Simulation summary

When electrons in Zn2HfO4 (space group C2/m) is calculated with r2SCAN + spin-orbit coupling, the 900 K Seebeck coefficient when doped to 1e+18 carriers per cubic centimeter is -510 uV/K, the 900 K Seebeck coefficient when doped to 1e+19 carriers per cubic centimeter is -314 uV/K and the 900 K Seebeck coefficient when doped to 1e+20 carriers per cubic centimeter is -138 uV/K.

When a vacancy on the Ga sublattice in Ga2SbAs (space group I-42d) is calculated with r2SCAN+rVV10 with HSE06 band edges, the (2-/3-) charge transition level above the VBM is 0.61 eV and the (2-/3-) charge transition level below the CBM is 0.46 eV.

When AgSe3 (space group I4/mmm) is calculated with r²SCAN, the real part of the dielectric function at 633 nm is -9.8 and the imaginary relative permittivity (2nk) at 633 nm is 28.

When HfGd2O5 (space group Cmcm) is calculated with r²SCAN, the Gd-site μ_spin magnitude (incl. SOC) is 6.79 μ_B.

We ran r2SCAN+rVV10 on GdKCl4 (space group P-1) and found that its maximum integrated spin magnetization within an atomic sphere is 6.95 μ_B.

When hcp cadmium metal (external pressure of 6 GPa) is calculated with GGA-PBEsol (remark: doubtful: the k-mesh, or the interpolation on it, may be too coarse), the lowest Γ-point phonon frequency excluding acoustic modes (imaginary reported as negative) is 61.25 1/cm, the e-ph resistivity at 300 K (I ∥ ab) is 7.359 uOhm cm, the phonon resistivity ρph parallel to c at T = 300 K is 4.343 uOhm cm, the electron-phonon mass enhancement parameter λ is 0.362 and the mean free path of electrons at 300 K is 18.99 nm. As measured, Cd (P63/mmc) at ambient pressure has a resistivity of 6.8 μΩ cm (in the basal plane, 298 K). As measured, Cd (hcp, P63/mmc) at ambient pressure has an electron–phonon coupling constant of 0.38. As measured, Cd (hexagonal, P63/mmc) at ambient pressure has a resistivity of 7.79 μΩ cm (single crystal, along c, 273 K).

When cubic CsSnBr3 (space group Pm-3m) is calculated with r2SCAN+rVV10, the energy above the convex hull is 6 meV atom⁻¹, the E_coh is 3.09 eV atom⁻¹, the mass density is 4.24 g/cc and the SOC-corrected formation energy is -1.343 eV atom⁻¹.

We ran r²SCAN on monoclinic iron germanide and found that its NN Fe–Ge separation is 2.45 Å and its first-neighbor distance r(Fe–Fe) is 2.47 Å.